Calculated properties

Formula	Symmetry	Method	Permittivity at 633 nm (ε1)	Permittivity at 633 nm (ε2)
ScIr$_{4}$Ga$_{3}$	P4/mmm, #123	DFT-r2SCAN	8.6	17
MgPd$_{2}$Bi	P4/mmm, #123	DFT-r2SCAN	-8.9	22
YSc3Pt4	P4/mmm	DFT-r2SCAN	-6.1	8.5
LaY$_{2}$C$_{6}$	C2/m, #12	DFT-r2SCAN	-6.9	1.1
rock-salt HoTe	Fm$\bar{3}$m, #225	r2SCAN+rVV10	-2.8	3.5
La$_{2}$AgO$_{4}$	I4/mmm, #139	DFT-r2SCAN	2.1	0.52
MgAuGa$_{5}$	P4/mmm, #123	DFT-r2SCAN	-21	27
ZrPdPtAl	F-43m	DFT-r2SCAN	0.76	11
BaLaIn$_{2}$	P4/mmm, #123	DFT-r2SCAN	-8.7	21
SrCa$_{2}$LaPd	P4/mmm, #123	DFT-r2SCAN	-6.9	10
BaCa2Si6	Immm	DFT-r2SCAN	3.7	14
ZrNbAl2	P4/mmm	DFT-r2SCAN	-2.8	13